Compound & Space group & Method & Remark & Result \\
\hline
tetragonal ordered Ba0.5Sr0.5S2 & No. 125 & DFT (r2SCAN) & - & unit cell volume (12 atoms) 309.8 Å³ \\
tetragonal ZnAuY4 & No. 123 & WC & - & unit cell volume (Z = 1) 150.6 Å³; volume per atom 25.11 Å³ \\
tetragonal GeC & No. 115 & DFT-PBEsol & doubtful: it relaxed to a cell whose proportions differ from the given one's by over 8% & unit-cell volume (8 atoms) 98.55 Å³ \\
rhombohedral AlAgBa2 & No. 160 & DFT (r2SCAN) & - & unit-cell volume (hexagonal axes, 12 atoms) 519.8 Å³; volume per atom 43.31 Å³ \\
NaYTe4O10 & P42/nbc & RPBE & - & conventional cell volume (Z = 4) 1197 Å³; volume per atom 18.71 Å³ \\
orthorhombic Pt2Pd3Ti3 & No. 47 & DFT (r2SCAN) & - & unit cell volume (Z = 1) 121.3 Å³ \\
CuFe2Se4 & C2/m & DFT (r2SCAN) & - & volume of the unit cell (Z = 2) 256.1 Å³ \\
ZrHf2TiO8 & C222 & PBE+U & - & cell volume 332.3 Å³; number of formula units Z 2; volume per atom 13.85 Å³ \\
Sr2RuGeO6 & I4/m & DFT-PBE & - & unit cell volume (Z = 2) 240.5 Å³; volume per atom 12.02 Å³ \\
tetragonal Be2SeS & No. 115 & PET-OMAD-S (machine-learned potential) & - & cell volume 61.95 Å³; number of formula units Z 1 \\
monoclinic Mg2PbI6 & No. 8 & PBE+D3(BJ) & - & conventional cell volume 648.1 Å³; number of formula units Z 2 \\
monoclinic Sn2Si3Ge3 & No. 8 & CAM-B3LYP & - & unit cell volume 388.3 Å³; number of formula units Z 2 \\
trigonal Al2InAs3 & No. 156 & revPBE+D3 & - & unit cell volume (6 atoms) 150.9 Å³ \\
triclinic ZrHf3O8 & No. 1 & DFT (r2SCAN) & - & conventional cell volume 134.3 Å³; number of formula units Z 1 \\
rhombohedral InGa4P2Bi3 & No. 160 & DFT-PBEsol & - & unit cell volume (hexagonal axes) 836.4 Å³; number of atoms in the cell 30 \\
trigonal AgLiB2 & No. 156 & DFT (r2SCAN) & - & cell volume V 46.92 Å³; number of formula units Z 1; volume per atom 11.73 Å³ \\